{"compound": "NiRu3Mo2", "space_group": "P3m1", "method": "r²SCAN+rVV10", "cell volume V (Z = 1) [Å³]": 82.01, "volume per atom [Å³]": 13.67}
{"compound": "SnGe4C", "space_group": "I-4m2", "method": "r2SCAN meta-GGA", "volume of the unit cell [Å³]": 247.3, "number of atoms in the cell": 12, "volume per atom [Å³]": 20.61}
{"compound": "Ta8Ni3Pt", "space_group": "Ibam", "method": "r2SCAN meta-GGA", "conventional cell volume (48 atoms) [Å³]": 767.7}
{"compound": "GaInNAs", "space_group": "R3m", "method": "N12", "unit cell volume (hexagonal axes) [Å³]": 451.7, "number of atoms in the cell": 24}
{"compound": "CdS", "space_group": "P6_3mc", "method": "PET-MAD-S 1.6 (machine-learned potential)", "conventional cell volume [Å³]": 202.8, "number of atoms in the cell": 8}
{"compound": "CoNiSi2", "space_group": "P21", "method": "DFT (PBE)", "volume of the conventional unit cell (Z = 2) [Å³]": 89.18, "volume per atom [Å³]": 11.15}
{"compound": "La2O3", "space_group": "Pnma", "method": "SevenNet-0+D3(BJ) (machine-learned potential)", "unit-cell volume [Å³]": 310.7, "number of atoms in the cell": 20, "volume per atom [Å³]": 15.54}
{"compound": "KSrRuO4", "space_group": "P4/nmm", "method": "r2SCAN meta-GGA", "volume of the unit cell (Z = 2) [Å³]": 196.6, "volume per atom [Å³]": 14.04}
{"compound": "CuMgP", "space_group": "Pnma", "method": "DFT-LDA", "unit cell volume (Z = 4) [Å³]": 168.8}
{"compound": "Ga8S9", "space_group": "P-3m1", "method": "r2SCAN meta-GGA", "conventional cell volume (Z = 2) [Å³]": 752.8}
{"compound": "CuAu-I AlGaAs2", "method": "r2SCAN meta-GGA", "cell volume [Å³]": 91.30, "number of formula units Z": 1}
{"compound": "Pd4Ag3Au", "space_group": "R-3m", "method": "r2SCAN meta-GGA", "unit cell volume (hexagonal axes) [Å³]": 384.2, "number of atoms in the cell": 24}
{"compound": "Cd2SeTe", "space_group": "R3m", "method": "r2SCAN meta-GGA", "unit cell volume (hexagonal axes, 12 atoms) [Å³]": 384.1}
{"compound": "NbTi7C4", "space_group": "R3m", "method": "DFT (PBE)", "cell volume V (hexagonal axes, 36 atoms) [Å³]": 486.2}
{"compound": "zinc blende Si0.5Ge0.5", "space_group": "F-43m", "method": "r2SCAN meta-GGA", "unit cell volume [Å³]": 170.5, "number of atoms in the cell": 8, "volume per atom [Å³]": 21.32}
{"compound": "Zn2SnMg2Te5", "space_group": "Imm2", "method": "r²SCAN+SOC", "unit cell volume [Å³]": 674.2, "number of atoms in the cell": 20}
{"compound": "FeCsF6", "space_group": "R-3", "method": "r2SCAN meta-GGA", "volume of the unit cell (hexagonal axes, 24 atoms) [Å³]": 392.5, "volume per atom [Å³]": 16.36}
{"compound": "CdAu", "space_group": "P6_3/mmc", "method": "r2SCAN meta-GGA", "conventional cell volume [Å³]": 89.15, "number of formula units Z": 2}
{"compound": "GaInSc2N4", "space_group": "Ima2", "method": "PET-OMat-S (machine-learned potential)", "unit cell volume [Å³]": 457.1, "number of formula units Z": 4}
{"compound": "CdZn4Se5", "space_group": "I-4m2", "method": "Stillinger-Weber (force field)", "conventional cell volume [Å³]": 474.1, "number of formula units Z": 2}
{"compound": "NbLa3O7", "space_group": "Cmcm", "method": "r2SCAN meta-GGA", "unit cell volume [Å³]": 658.7, "number of formula units Z": 4}
{"compound": "YLi3I6", "space_group": "C2", "method": "r²SCAN+rVV10", "unit cell volume (Z = 2) [Å³]": 657.2}
{"compound": "RhAsSe", "space_group": "P2_13", "method": "r2SCAN meta-GGA", "volume of the conventional unit cell [Å³]": 212.8, "number of formula units Z": 4}
{"compound": "Sr3SeF3", "space_group": "R-3", "method": "r2SCAN meta-GGA", "unit cell volume (hexagonal axes, 42 atoms) [Å³]": 968.9, "volume per atom [Å³]": 23.07}
{"compound": "TlGaF6", "space_group": "R-3", "method": "DFT (PBEsol)", "unit cell volume (hexagonal axes) [Å³]": 327.7, "number of formula units Z": 3, "volume per atom [Å³]": 13.65}
{"compound": "Zn5MgO6", "space_group": "P-3m1", "method": "rigid-ion Morse (force field)", "unit cell volume [Å³]": 109.6, "number of atoms in the cell": 12, "volume per atom [Å³]": 9.130}
{"compound": "NiCoGeSi", "space_group": "Pmc2_1", "method": "MACE-MPA-0 (machine-learned potential)", "cell volume [Å³]": 101.3, "number of formula units Z": 2}
{"compound": "Pb3BaCl8", "space_group": "Pm", "method": "r²SCAN+rVV10", "volume of the unit cell (12 atoms) [Å³]": 319.7}
{"compound": "ordered Cd0.5Hg0.5Se", "space_group": "R3m", "method": "WC", "unit cell volume (hexagonal axes) [Å³]": 701.7, "number of atoms in the cell": 24}
{"compound": "NbTi3ZrN5", "space_group": "I4mm", "method": "PET-OMat-S (machine-learned potential)", "volume of the conventional unit cell (20 atoms) [Å³]": 209.9}
{"compound": "AlGa3Sb2As2", "space_group": "P-4m2", "method": "DFT (PBEsol)", "cell volume (8 atoms) [Å³]": 206.0, "volume per atom [Å³]": 25.75}
{"compound": "zinc blende BiIn", "method": "PBE+D3(BJ)", "volume of the unit cell (Z = 4) [Å³]": 305.8}